First-principles data

* VMnRuSi (F-43m): DFT-r2SCAN elastic shear modulus 144 GPa, Young's modulus (Y) 368 GPa, Poisson's ratio 0.28, D<sub>calc</sub> 8.16 g cm⁻³, inverse volume compressibility 279 GPa, universal anisotropy 0.03